Nb9Fe2Ru in C2/m, +2% biaxial strain in the (001) plane | DFT-PBEsol | frequency of the lowest Γ-point optical mode (negative values denote imaginary frequencies) 103.0 cm⁻¹
Cd5S4Se in I-4 | DFT-HSE06 | calculated largest spacing between adjacent energy levels near the Fermi level 1.986 eV | calculated ε(lowest unoccupied) − ε(highest occupied) 1.986 eV